triclinic indium aluminum gallium selenide In2AlGaSe6 (space group P1), under an applied pressure of 2 GPa | r2SCANh | calculated band gap 2.04 eV
Yb2YSbO6 (space group P21/c) | r2SCAN | electrons per atom (filled shells, Sb 5s) 0.8 | band centre from the Fermi level (filled shells, Sb 5s) -11.02 eV | electrons per atom (filled shells, Sb 5p) 1.1 | band centre from the Fermi level (filled shells, Sb 5p) -8.37 eV | electrons per atom (filled shells, O 2p) 5.0 | band centre from the Fermi level (filled shells, O 2p) -6.13 eV
tetragonal hafnium titanium arsenide HfTiAs (space group I4/mmm), superlattice period 1 + 1 | PET-OMAD-S (machine-learned potential) | energy of formation -0.67 eV per atom
Ag2MgTiSe4 (space group I-4) | r2SCAN+rVV10 and r2SCAN | largest longitudinal e 0.27 C/m² | largest longitudinal d 12.6 pC/N | largest shear d 25.6 pC/N | size of hydrostatic d 0.0 pC/N | largest longitudinal g 127 mV m/N | largest thickness coupling k2 1.1 %
orthorhombic Sr2NiRhIn4 intermetallic (space group Amm2) | r2SCAN | permittivity at 633 nm (ε1) -2.7 | permittivity at 633 nm (ε2) 13
cubic GeF4 (space group I-43m) | r2SCAN+D3(BJ) | lowest optical phonon at the zone centre (negative if imaginary) 138.4 cm⁻¹
monoclinic magnesium nickel manganese oxide Mg4NiMn3O8 (space group C2/m) | r2SCAN+U | energy of formation -2.40 eV per atom
CaMnF6 (space group R-3) | r2SCAN+U | bulk modulus 15 GPa
rhombohedral lithium thallium indium fluoride Li2TlInF6 (space group R-3) | r2SCAN | calculated band gap 4.95 eV
trigonal SrPtTeO6 (space group P312) | HSE06 (remark: doubtful) | hole mass (harmonic mean over directions) 3.572 m_e
RbAgMoCl6 (space group P312) | r2SCAN+U+rVV10 | nearest neighbours (Mo–Cl) 2.41 Å | nearest neighbours (Ag–Cl) 2.72 Å | nearest neighbours (Rb–Cl) 3.22 Å
orthorhombic Sr3In8Al3 intermetallic (space group Immm) | r2SCAN | states at the Fermi level 0.38 per eV per atom